Crystal  Symmetry  Theory  Remark  Energy of mixing from ZnSnP2 and ZnSnSb2 in the R3m structure [meV/atom]
Zn3Sn3SbP5  Cm  hybrid DFT (HSE06)  doubtful: it includes the strain energy of another functional's geometry  38.60